DFT results

crystal  symmetry  system  method  remark  result
Ca2AlGa3Te8  Pm  -  DFT (PBEsol)  -  E_form -0.69 eV per atom
CaAg₆Ge₂(10-12) slab  P-3m1  -  r²SCAN+rVV10  -  workfunction 3.92 eV
Ti4Ru3Al  Pmmm  -  DFT (r2SCAN)  -  mean ε2 over 800–2500 nm (interband only, no Drude term) 32
Fr₂CoCrS₄  Fddd  -  r²SCAN+rVV10  -  μ_Co 2.16 μ_B; μ_Cr -1.69 μ_B; μ_S 0.11 μ_B
ArSe2  P21  -  r²SCAN+rVV10  -  net magnetic moment μ 0.00 μ_B/atom
Ba₃As₂S₈  P-3m1  biaxial ε∥ = +0.75%, (0001) plane  DFT (r2SCAN)  -  median photon energy of the optical transitions 6.510 eV; E_strained − E_unstrained 0.587 meV per atom; mean in-plane normal stress in the tension-positive convention 0.551 GPa
glassy SiLaOxNy (Si:La = 73:27, O:N = 27:73)  -  -  r²SCAN+rVV10  a learned potential made the glass  density ρ 4.234 g/cm3; Young's modulus E 152.214 GPa; average coordination number of the cations 4.774; mean bond length 2.065 Å; formation energy -1.818 eV per atom
ScCu₃Ga₂  P6₃/mmc  -  DFT (r2SCAN)  -  400–700 nm absorption cross section per volume of a sphere in water in the small-particle limit 16 μm²/μm³; 700–1350 nm absorption cross section per volume of a sphere in water in the small-particle limit 4.4 μm²/μm³
Ti₄GaSn  P-6m2  -  DFT (r2SCAN)  -  E_form -0.40 eV per atom
InGaP₂(112) (P-4m2) [zincblende (110)] with an AuZn(110) (Pm-3m) overlayer  -  -  r²SCAN+rVV10  -  shortest distance across the interface 2.36 Å; interface dipole barrier 0.00 eV
Ru₃CoNi₂Al₆  I4/mmm  neutral Ni vacancy, supercell of 24 atoms  hybrid DFT (HSE06)  -  mean density of states in a window of roughly ±0.4 eV centred on EF 0.169 states/eV per atom
MgRu₃Si₂  P4/mmm  -  DFT (r2SCAN)  -  E_form -0.50 eV per atom
low-temperature monoclinic barium bismuthate  P2₁/c  -  DFT (r2SCAN)  -  dNN(Bi–O) 2.13 Å; dNN(Ba–O) 2.70 Å
TiMnCoGe  F-43m  absolute temperature 600 K  DFT (r2SCAN)  -  3rd-order/2nd-order force ratio in percent for thermal displacements with classical statistics 15; four-phonon scattering as a percentage of all scattering of heat-carrying phonons 17; wave-like tunneling share of κL in percent 1
Mo₂CoPt  Pmm2  -  DFT (r2SCAN)  -  D(EF) with spin-orbit interaction 0.48 per eV per atom
Tb6Ni2Ga  Immm  -  DFT (r2SCAN)  -  V/N 24.6 Å³ per atom
SrCa5S6  C2/m  -  DFT (r2SCAN)  -  G 41.3 GPa; elastic modulus 101 GPa; negative ratio of transverse to axial strain 0.22; density ρ 2.79 g/cm3; K 59.5 GPa; universal anisotropy index A^U 0.27
double perovskite LiBa₂ReO₆  Fm-3m  electron transport  r²SCAN+SOC  -  thermoelectric power at 600 K and a carrier density of 1e+18 cm⁻³ -698 uV/K; thermoelectric power at 600 K and a carrier density of 1e+19 cm⁻³ -500 uV/K; thermoelectric power at 600 K and a carrier density of 1e+20 cm⁻³ -304 uV/K; thermoelectric power at 600 K and a carrier density of 1e+21 cm⁻³ -125 uV/K
TiAu₂  I4/mmm  +0.8% uniaxial deformation along [100]  DFT (r2SCAN)  -  mean density of states in a window of roughly ±0.2 eV centred on EF 0.454 states/eV per atom; Fermi-surface average of vF 3.314 10⁵ m/s; spin polarization around the Fermi energy 43.57 %; largest local spin magnetic moment μ_spin 0.482 μ_B; E_strained − E_unstrained 0.041 meV per atom; tension-positive uniaxial stress 0.004 GPa
Ag₅Au₂Te₄  C2/m  -  r²SCAN+rVV10  -  (ρλ)_max (worst transport axis) 232 ×10⁻¹⁶ Ω m²
La₃Pt₂Zn₄  C2/m  -  DFT (r2SCAN)  -  (ρλ)_max (worst transport axis) 18.7 ×10⁻¹⁶ Ω m²
Sc5C  R-3m  -  DFT (r2SCAN)  -  G 38 GPa; elastic modulus 95 GPa
Zr₃Pt₃Sb₄  I-43d  -  DFT (r2SCAN)  -  r2SCAN Eg w/o SOC 0.93 eV
disilicon carbide  P4₂/ncm  temperature: 900, bands: hse06, carriers: holes, doping: 19  strained cells' stresses (r²SCAN)  -  P-wave modulus (AMSET input) 293 GPa